Computed values

[r²SCAN] C1 Ga2 N1 Zr4 in No. 164: partial DOS of Zr 4d states at EF per eV and Zr atom = 0.53, partial DOS of Ga 4s states at EF per eV and Ga atom = 0.014, partial DOS of Ga 4p states at EF per eV and Ga atom = 0.15, partial DOS of C 2p states at EF per eV and C atom = 0.032, partial DOS of N 2p states at EF per eV and N atom = 0.025
[r2SCAN shifted to the HSE06 gap] Be2 Ce1 H8 Na1 in No. 148: refractive index at 589 nm (E ⊥ c) = 1.88, refractive index n in the crystallographic c direction at λ = 589 nm = 1.82
[r2SCAN+rVV10] Hf1 In1 Li1 S6 Zr1 in No. 15, Cu at an interstitial site (remark: may include the filling of a band): Cu–host binding energy for a single guest atom = 0.06 eV
[r²SCAN] rutile SnO2 in No. 136, N at the O position neighboring F at the O position (remark: F_O–N_O(+5) may not be converged; the host may rearrange around F_O–N_O(+5); N_O(+4) may not be converged; the host may rearrange around N_O(+4)): binding energy Eb (positive = bound) for F(O)^1+ + N(O)^4+ → (F(O)–N(O))^5+ = -0.97 eV
[r2SCAN with HSE06 band edges] Cd2B2O5 in P-1, interstitial H, in the growth that favours it most: formation energy E_f of the defect with charge +1 for a Fermi level at the top of the valence band = -1.82 eV, formation energy E_f of the defect with charge -1 for a Fermi level at the top of the valence band = 5.73 eV
[r2SCAN+rVV10] Li1 Na1 Rb2 S2 in No. 72: electric field gradient Vzz at S = 0.93 ×10²¹ V/m², EFG asymmetry (S) = 0.39, S NQCC (absolute value) = 1.55 MHz, highest ν_NQR(S) = 0.796 MHz
[r2SCAN+rVV10] C6H6AgLiN4 in P21/c: n-type DOS effective mass = 2.4 m_0, CB effective density of states at room temperature = 9.2e+19 cm⁻³, energy distance from the lowest conduction band to the next = 0.00 eV, mh* = 2.5 m_0, mh* (DOS) = 5.5 m_0, effective density of states for holes at room temperature = 3.3e+20 cm⁻³
[r2SCAN+rVV10] As3 Ge2 Si1 in No. 12, at 600 K: size of cubic forces relative to harmonic forces in per cent for classical thermal motion = 21, 100 × τ_4ph⁻¹/τ_total⁻¹ for heat-carrying modes = 12, coherence contribution to lattice thermal conductivity in percent = 1